NaBi2SbO6 in Pbcn / r²SCAN+rVV10 / magnetic moment: 0.00 μB/formula unit
Ag$_7$F$_{48}$FeSrV$_7$ in C2/m, No. 12 / r²SCANh (remark: the magnetic order is undecided) / magnetic moment: 4.00 μB/formula unit
C$_4$Sc$_2$Zr in P4/mmm, No. 123 / GGA-PBEsol / magnetic moment: 0.00 μB/formula unit
Ba$_2$CsNpO$_6$ in P2$_1$, No. 4 / r²SCAN / magnetic moment: 0.00 μB/formula unit
Ge$_3$IrLa in I4mm, No. 107 / r²SCAN / magnetic moment: 0.00 μB/formula unit
Co2Pt5Ni3 in C2/m / GGA-PBEsol (remark: another spin order may be lower) / magnetic moment: 7.86 μB/formula unit
Y6CoBi2 in Imm2 / r²SCAN / magnetic moment: 3.80 μB/formula unit
CrCsCuF$_6$ in P4$_1$, No. 76 / r²SCAN (remark: the magnetic order is undecided) / magnetic moment: 0.00 μB/formula unit
D022 Al$_3$V in I4/mmm, No. 139 / OFR2 / magnetic moment: 0.00 μB/formula unit
CaCrO$_5$Si in C2/c, No. 15 / r²SCAN / magnetic moment: 2.0 μB/formula unit
Co$_2$CsF$_7$ in P4/mmm, No. 123 / r²SCAN+U / magnetic moment: 0.00 μB/formula unit
FO$_2$Ta in P3$_1$21, No. 152 / r²SCAN / magnetic moment: 0.00 μB/formula unit
Fe$_2$NiV in R$\bar{3}$m, No. 166 / r²SCAN (remark: doubtful) / magnetic moment: 5.54 μB/formula unit
Fe$_2$Se$_3$ in C2/m, No. 12 / r²SCAN / magnetic moment: 0.00 μB/formula unit
RbTi(SO4)2 in C2/m / r²SCAN / magnetic moment: 1.00 μB/formula unit
Hf$_3$O$_{12}$Y$_4$ in P$\bar{1}$, No. 2 / GGA-PBE / magnetic moment: 0.00 μB/formula unit